First-principles data

Y3Mg2RhIr2In (space group Amm2) / r2SCAN meta-GGA / DOS at the Fermi level 0.65 per eV per atom
Pt3Si (space group Pnma) / r2SCAN + SOC (remark: The undoped crystal's own electrons and holes change the coefficient by 10 μV/K or more up to 10²¹ per cm³ at 300 K, up to 10²¹ at 600 K and up to 10²¹ at 900 K, and the second set's often at heavier doping and lower temperature too. Those values hang on the overlap, and on giving electrons and holes the same relaxation time) / undoped a-axis Seebeck coefficient at 300 K 3 μV/K / undoped a-axis Seebeck coefficient at 600 K -4 μV/K / undoped a-axis Seebeck coefficient at 900 K -13 μV/K / undoped b-axis Seebeck coefficient at 300 K 6 μV/K / undoped b-axis Seebeck coefficient at 600 K 13 μV/K / undoped b-axis Seebeck coefficient at 900 K 15 μV/K
Cs3AsO4 (space group Pnma) / r2SCAN meta-GGA / mean onsite force constant of the cesium atoms 38 N/m / mean onsite force constant of the arsenic atoms 760 N/m / mean onsite force constant of the oxygen atoms 207 N/m
Pt4SSe4Te3 (space group Pm), sheet, 1 layer / BEEF-vdW / cleaving energy 0.23 J m⁻²